According to r2SCAN meta-GGA, SrZr3CS5 [Cmcm] has a cell volume per atom of 25.6 Å3/atom.